Simulation summary

Task: estimate the r2SCAN+rVV10 result for rhombohedral Li2PbSnBi4Sb2 [#160].
Answer: unit cell volume (hexagonal axes, 30 atoms) 914.7 Å³

Q: What does r2SCAN+rVV10 give for rhombohedral Ce15B8N25 [#167]?
A: The unit-cell volume (hexagonal axes) is 3612 Å³ and the number of atoms in the cell is 288.

Task: estimate the PET-OMAD-S (machine-learned potential) result for MgSn2HgSe4 [P2/m].
Answer: unit cell volume (8 atoms) 191.2 Å³

Task: estimate the DFT-r2SCAN result for ScAl2N3 [I-4m2].
Answer: unit cell volume (Z = 2) 140.5 Å³

Q: What does HSEsol give for tetragonal ordered In0.5Al0.5Te [#140]?
A: The unit cell volume (16 atoms) is 469.6 Å³ and the volume per atom is 29.35 Å³.

Task: estimate the PET-OMAD-S+D3(BJ) (machine-learned potential) result for cubic potassium auride (KAu) [#221].
Answer: unit cell volume (2 atoms) 52.42 Å³

Q: What does PET-MAD-S 1.6 (machine-learned potential) give for Pb5Ge2Si5 [Pmm2]?
A: The cell volume (Z = 1) is 345.4 Å³.

Task: estimate the r2SCAN-L result for Ga4AlSb5 [Imm2].
Answer: unit cell volume (20 atoms) 582.7 Å³

Q: What does DFT-r2SCAN give for cubic LaAlF6 [#225]?
A: The unit cell volume is 567.7 Å³, the number of atoms in the cell is 32 and the volume per atom is 17.74 Å³.

Task: estimate the MS2 result for K2Te [Fm-3m].
Answer: volume of the conventional unit cell (12 atoms) 540.7 Å³

Task: estimate the DFT-r2SCAN result for CrCoSb2 [P-3m1].
Answer: unit cell volume (Z = 1) 74.56 Å³

Task: estimate the DFT-HSE06 result for triclinic Ba2IrBiO6 [#2].
Answer: volume of the unit cell (10 atoms) 152.0 Å³